Simulation summary

We ran r2SCAN+rVV10 on Cl₃Rb (P6₃/mmc) and found that its atomic volume is 28.0 Å3/atom.
We ran PBEsol on GaAl3N4 (R-3m) and found that its atomic volume is 8.6 Å3/atom.
When the (010) surface of GeO₄Ti (Cmmm) (thickness t = 12.9 Å) is calculated with PBEsol, the calculated smallest valence-to-conduction band gap at the same k-point is 1.369 eV.
When C₇Nb₈ (P4₃32) is calculated with r2SCAN, the average interband ε_2 from 800 to 2500 nm is 53.7, the mean absorption cross section per unit volume of a small sphere in water at wavelengths from 700 to 1350 nm is 4.1 μm² per μm³ and the mean absorption cross section per unit volume of a small sphere in water at wavelengths from 400 to 700 nm is 17.2 μm² per μm³.
When AuAlCl4 (R-3m) is calculated with LDA, the density of states within about 0.2 eV of the Fermi energy is 0.647 states/eV per atom.
We ran PBE+D3(BJ) on diphosphorus triselenide (P2₁/c) (+1.2% axial strain in the [100] direction) and found that its first-shell P bond distance (max.) is 2.350 Å and its ⟨ε_⊥⟩ is -0.138 %.
When Be₂C₂FKO₆ (R3) is calculated with r2SCAN, the atomic volume is 11.3 Å3/atom.
We ran r2SCAN+rVV10 on the (010) surface of Al₂LiPt₂Ra (Cmmm) and found that its surface energy σ is 0.61 J m⁻².